First-principles data

SnRhCl5(100) surface (#14) by r2SCAN → specific surface energy 0.02 J m-2
AgTe7(31-1) surface (#5) by r²SCAN+rVV10 → specific surface energy 0.29 J m-2
ordered Hf0.2Ti0.8C(110) surface (#139), 4.4 Å thin film by PET-MAD-S 1.6 (machine-learned potential) → specific surface energy 1.96 J m-2
PbCl2-type BaBrCl(100) surface (#62), Cl termination above Br by r²SCAN+rVV10 → specific surface energy 0.39 J m-2
Ag3Hf(011) surface (#59) by r2SCAN → specific surface energy 1.34 J m-2
LaIrSn (P-62m), (10-10) surface, 6.4 Å film by PBEsol → specific surface energy 1.22 J m-2
Sn2RhLa6(10-10) surface (#189), 14.7 Å thin film by r²SCAN+D3(BJ)-ATM+SOC (remark: doubtful: it includes the strain energy of another functional's geometry) → specific surface energy 0.97 J m-2
SrMnO(BO3) (Pnma), (001) surface, ending in B over 2 O by r²SCAN+U → specific surface energy 0.90 J m-2
GaMg6Ge2(110) surface (#71) by r²SCAN+rVV10 → specific surface energy 0.80 J m-2
In2Zn2YLa(11-20) surface (#164), 4.6 Å thin film by PET-MAD-S 1.6 (machine-learned potential) → specific surface energy 1.16 J m-2
NiSmB4(131) surface (#65), spin-paired calculation by r2SCAN → specific surface energy 1.72 J m-2
SrCuSe2O6(100) surface (#15), O termination above Se by r2SCAN → specific surface energy 0.21 J m-2
zinc-blende GaAs(311) surface (#216) by r²SCAN+rVV10 → specific surface energy 1.04 J m-2; vs measured: GaAs (F-43m): surface energy 0.73 J/m² (single crystal, (110) face, indentation bend fracture)
Sn2Sc(10-10) surface (#180) by r2SCAN → specific surface energy 0.77 J m-2
TiP-type ZrAs(10-11) surface, a half-occupied layer of As termination above As and Zr by r2SCAN → specific surface energy 1.38 J m-2
SbTeSe (C2/m), (20-1) surface, ending in SbTeSe over SbTeSe by r²SCAN+rVV10 → specific surface energy 0.22 J m-2
CoSn4 (P4/nbm), (100) surface, 6.2 Å film by r2SCAN → specific surface energy 0.34 J m-2
Pd4RhTi5(110) surface (#123), 8.0 Å thin film by r2SCAN → specific surface energy 1.97 J m-2
Al3Te5(301) surface (#58) by r2SCAN → specific surface energy 0.30 J m-2
WPrN3(001) surface (#33) by r2SCAN (remark: may be polar) → specific surface energy 1.75 J m-2
delta′-NbN(10-10) surface, Nb termination above 2 N by r2SCAN → specific surface energy 2.47 J m-2
MgZr3PdPt2In2 (Amm2), (010) surface, ending in Zr over Pt by r2SCAN → specific surface energy 1.73 J m-2
BeGeAs2 (Pca21), (010) surface by r2SCAN → specific surface energy 0.83 J m-2
Sc3BO6(111) surface (#36) by r²SCAN+rVV10 → specific surface energy 1.43 J m-2
FeN4 (P-1), (110) surface, 3.6 Å film by r2SCAN → specific surface energy -0.80 J m-2
Al2CoHo(041) surface (#63), spin-paired calculation by r2SCAN → specific surface energy 1.53 J m-2
Rh3FeMn2Sb2(113) surface (#115) by r2SCAN → specific surface energy 1.45 J m-2
Ag3Pd4(110) surface (#71) by r2SCAN → specific surface energy 1.26 J m-2
MgAg2SiS4(011) surface (#7) by r²SCAN+rVV10 → specific surface energy 0.51 J m-2
CoPSe (Pbca), (001) surface, 16.6 Å film by r²SCAN+rVV10 (remark: doubtful: it includes the strain energy of another functional's geometry) → specific surface energy 0.94 J m-2
L21 Ni2MgSb(110) surface, spin-paired calculation by PBEsol → specific surface energy 0.94 J m-2
Be2Si5N8(103) surface (#111) by r2SCAN (remark: may be polar) → specific surface energy 3.09 J m-2